Formula	Space group	Functional	Result
KLi3I4	I-42m	r²SCAN	volume of the conventional unit cell 562.4 Å³; number of formula units Z 2
Ba3CrN3	Cmcm	MACE-MPA-0 (machine-learned potential)	volume of the conventional unit cell (Z = 4) 613.1 Å³
PbSb2O6-type strontium metaantimonate	-	r²SCAN	volume of the conventional unit cell (9 atoms) 131.1 Å³
TiAu2Cu	P4mm	SevenNet-l3i5 (machine-learned potential)	volume of the conventional unit cell 65.59 Å³; number of formula units Z 1
ZrAuSn2	P4/mmm	r²SCAN	volume of the conventional unit cell (Z = 1) 85.00 Å³; volume per atom 21.25 Å³
MnZrO3	R3c	r2SCAN+U	volume of the conventional unit cell (hexagonal axes) 366.6 Å³; number of atoms in the cell 30
Hf2PSe2	R-3m	HSE06+D3(BJ)	volume of the conventional unit cell (hexagonal axes) 310.0 Å³; number of atoms in the cell 15
MnFePtNi	P4mm	MACE-MPA-0 (machine-learned potential)	volume of the conventional unit cell 53.34 Å³; number of formula units Z 1
TiWMn4	F-43m	r²SCAN	volume of the conventional unit cell 293.9 Å³; number of formula units Z 4; volume per atom 12.25 Å³
Mn3Ge	Pm-3m	AM05	volume of the conventional unit cell (Z = 1) 46.26 Å³
NbWGeC3	P3m1	HISS+SOC	volume of the conventional unit cell (6 atoms) 76.27 Å³
Zr6Rh7Al16	Fm-3m	r²SCAN	volume of the conventional unit cell 1849 Å³; number of formula units Z 4
ThV2H2	P6/mmm	GGA-PBEsol	volume of the conventional unit cell (Z = 1) 61.45 Å³
AgTaBr6	C2/m	r2SCAN+rVV10	volume of the conventional unit cell 471.7 Å³; number of formula units Z 2
ordered Ga0.625Al0.375As0.125Sb0.875	Pmm2	GGA-PBEsol	volume of the conventional unit cell (16 atoms) 446.5 Å³
V8RuSn4Si2	I-42m	GGA-PBE	volume of the conventional unit cell 479.7 Å³; number of formula units Z 2; volume per atom 15.99 Å³